At the r2SCAN+rVV10 level, monoclinic C14H12CoN4O5 (C2/m) shows an average Bader volume of Co of 9.0 Å³, an average Bader volume of C of 9.9 Å³, an average Bader volume of O of 15.3 Å³, an average Bader volume of N of 12.9 Å³ and an average Bader volume of H of 5.1 Å³.
According to DFT (r2SCAN), Mg4PtAu3 (P4/mmm) has an average Bader volume of Mg of 5.5 Å³, an average Bader volume of Pt of 27.8 Å³ and an average Bader volume of Au of 28.7 Å³.
According to DFT (r2SCAN), La12Y3Sc (P4/mmm) has an average Bader volume of La of 37.7 Å³, an average Bader volume of Y of 34.8 Å³ and an average Bader volume of Sc of 32.7 Å³.
At the DFT (r2SCAN) level, monoclinic Rb3IrF6 (C2/m) shows an average Bader volume of Rb of 26.1 Å³, an average Bader volume of Ir of 14.0 Å³ and an average Bader volume of F of 15.9 Å³.